DFT results

WRh4Pt4 in I4/mmm by r2SCAN -> reflectivity at 450 nm 71 %, reflectivity at 550 nm 73 %, reflectivity at 633 nm 72 %, reflectivity at 650 nm 72 %
MnNi4Pt5 in Pmmm by r2SCAN -> plasma energy ħω_p 5.12 eV, v_F,rms 3.87 ×10⁵ m/s, bulk resistivity × electron mean free path 9.05 ×10⁻¹⁶ Ω m², lowest free-carrier plasma energy 4.29 eV, maximum plasma frequency 6.16 eV, product of resistivity and electron mean free path along the most favourable axis 6.53 ×10⁻¹⁶ Ω m²
maricite-type AgMgVO4, magnesium antisite on the silver site, host decomposition products as atomic reservoirs by r2SCAN with HSE06 band edges (remark: further charges may be stable) -> formation energy at the VBM for charge state +1 -0.77 eV, formation energy at the VBM for charge state 0 2.23 eV
rhombohedral Zr2Co2GeTe in R3m, No. 160 by r2SCAN -> density 7.89 g/cc, E_hull (compound itself excluded from the hull) -14 meV per atom, crystal binding energy relative to isolated atoms 5.21 eV/atom
V3(O2)F13 in Pnma by r2SCAN+U+rVV10 -> density 2.97 g/cc, E_hull (compound itself excluded from the hull) 56 meV per atom
hexagonal SrZnIn intermetallic in P-6m2, No. 187 by r2SCAN -> density of states at the Fermi level 0.44 per eV per atom
orthorhombic Mg5WRh6 intermetallic in Immm, No. 71 by r2SCAN -> ratio of absorption cross-section to particle volume for a small sphere suspended in water at wavelengths of 400 to 700 nm 13 μm²/μm³, ratio of absorption cross-section to particle volume for a small sphere suspended in water at wavelengths of 700 to 1350 nm 5.2 μm²/μm³
tetragonal TiNiRhIn intermetallic in I-4m2, No. 119 by r2SCAN -> absorptive part of the interband relative permittivity at 0.5 eV 41, absorptive part of the interband relative permittivity at 0.75 eV 30, absorptive part of the interband relative permittivity at 1 eV 29, absorptive part of the interband relative permittivity at 1.25 eV 28, absorptive part of the interband relative permittivity at 1.5 eV 29, absorptive part of the interband relative permittivity at 2 eV 26
monoclinic Ta3Mo8 intermetallic in C2/m, No. 12 by PET-MAD-S 1.6 (machine-learned potential) -> shear modulus (VRH average) 92.72 GPa, E_Hill 237.4 GPa, Poisson's ratio (Voigt–Reuss–Hill average) 0.280, longitudinal sound velocity v_l (polycrystalline) 5.000 km/s, aggregate shear-wave velocity V_S 2.762 km/s, Θ_D (elastic) 361.6 K
orthorhombic GaAlBSb3 in Imm2, No. 44 by r2SCAN -> lowest q = 0 optical phonon frequency ν_opt (minus sign if imaginary) 59.16 cm⁻¹, direction-averaged lattice contribution to the thermal conductivity at 300 K 25.51 W/(m K), average κ_L at 300 K (isotopically pure) 26.44 W/(m K)
orthorhombic magnesium tin fluoride (MgSn2F6) in Pmn21, No. 31 by rev-vdW-DF2 -> calculated direct gap E_g^dir 4.29 eV
Ni3RhSe6 in R3 by r2SCAN -> ⟨q_Bader⟩(Ni) 0.53 e, ⟨q_Bader⟩(Rh) 0.32 e, ⟨q_Bader⟩(Se) -0.32 e
Fr2RbLuF6 in Fm-3m, (110) surface, 6.8 Å film by HSE06 -> calculated band gap 6.76 eV
tetragonal MgZrPd2 intermetallic in P4/mmm, No. 123 by r2SCAN -> DOS within ~0.2 eV of E_F 0.691 states/eV per atom, mean Fermi velocity ⟨v_F⟩ 4.460 10⁵ m/s, relative energy vs. the Fm-3m polymorph 35.67 meV per atom
cubic MnPdZn2 intermetallic in Fm-3m, No. 225 by r2SCAN -> mean atomic volume 14.0 Å³ per atom
triclinic C28H28MnN6O12 in P-1, No. 2 by r2SCAN+rVV10 -> manganese electric field gradient (V_zz) -5.08 ×10²¹ V/m², η of the EFG at Mn 0.09, Mn NQCC (absolute value) 40.6 MHz, max. NQR freq. (Mn) 12.1 MHz
orthorhombic potassium strontium phosphate (KSrPO4) in Pnma, No. 62, (001)-oriented surface, Sr termination above 2 O, from the bulk band edges by r2SCAN -> surface ionisation energy 4.90 eV
Y2In2SeS3 in P3m1 by r2SCAN and r2SCAN+rVV10 -> high-frequency dielectric constant 7.92, ε_ionic 25.7, index of refraction (n) 2.82, optical birefringence 0.145, sub-gap reflectivity R 0.226, electronic polarizability 34.5 Å³ per formula unit
rhombohedral cerium protactinium nitride (CePaN2) in R-3m, No. 166 by r2SCAN -> nitrogen electric field gradient (V_zz) 0.32 ×10²¹ V/m², η of the EFG at N 0.18, N NQCC (absolute value) 0.160 MHz, max. NQR freq. (N) 0.127 MHz
monoclinic cesium potassium vanadium bromide (CsK2VBr8) in P2/m, No. 10 by r2SCAN+rVV10 -> V 3d partial density of states at the Fermi level per eV per V atom 1.15, Br 4p partial density of states at the Fermi level per eV per Br atom 0.076
tetragonal yttrium cobalt boride (YCo2B2) in I4/mmm, No. 139, (101)-oriented surface, B termination above Co by r2SCAN -> mean of the two principal surface stresses (tension positive) 1.1 N/m
hexagonal Ni6Ge2B in P-62m, No. 189 by r2SCAN -> mean atomic volume 10.6 Å³ per atom
monoclinic CrGeS3 in P21/m, No. 11, calculated at 300 K by r2SCAN+rVV10 -> median v_g of heat-carrying phonons along the direction of lowest κ 1.7 km/s, median relaxation time τ of the heat carriers in the most thermally resistive direction 51 ps
tetragonal Ti2CoIr2AuAl2 in P-4m2, No. 115 by r2SCAN -> ratio of absorption cross-section to particle volume for a small sphere suspended in water at wavelengths of 400 to 700 nm 9.7 μm²/μm³, ratio of absorption cross-section to particle volume for a small sphere suspended in water at wavelengths of 700 to 1350 nm 4.9 μm²/μm³
Cu2AlGaS4 in I-4 by r2SCAN+D4 -> mean electronic dielectric constant ε_∞ 6.651, n_∞ (orientational average) 2.579
orthorhombic strontium silver selenide (SrAg5Se4) in Immm, No. 71 by MVS -> DOS within ~0.2 eV of E_F 0.485 states/eV per atom
N in place of Ge or Si at the interface of Si0.75Ge0.25 on Si(110), 1.19×10¹⁴ per cm² by HSE06 (remark: another sort of site lies lower; the alloy is an ordered stand-in) -> segregation energy relative to bulk silicon -0.18 eV, impurity segregation energy (interface minus bulk Si0.75Ge0.25) 0.04 eV, impurity energy in bulk Si0.75Ge0.25 relative to bulk silicon -0.22 eV, change in the band offsets of Si0.75Ge0.25 relative to Si 0.00 eV
columbite-type nickel metavanadate, (010)-oriented surface, 2 O termination above 4 O by r2SCAN+U -> surface energy 0.72 J/m2
cubic lanthanum manganese phosphide (LaMn4P12) in Im-3, No. 204 by r2SCAN -> η of the EFG at P 0.62
monoclinic barium calcium aluminum arsenide (Ba2CaAl2As4) in C2/m, No. 12 by r2SCAN+rVV10 -> B/G 1.63, compressional wave velocity 4.32 km/s, transverse acoustic velocity 2.51 km/s, v_m 2.79 km/s, Θ_D 278 K, κ_L,min 0.58 W/(m K)
Te-for-Ge/Si substitution at the PtSi(110)/Si0.5Ge0.5(111) heterointerface, 1.25 × 10¹⁴ atoms per square centimeter by r2SCAN (remark: a nearly equal site gives another shift; a lone dopant may differ; an idealized interface; this method failed its lab check) -> energy at the Si site in the second atomic layer of PtSi relative to the main interface site 0.01 eV, E(Si site, bulk PtSi) − E(main interface site) 2.45 eV
tetragonal Co5Pt4 intermetallic in I4/mmm, No. 139 by r2SCAN -> absorptive part of the interband relative permittivity at 3 eV 12, absorptive part of the interband relative permittivity at 5 eV 6.1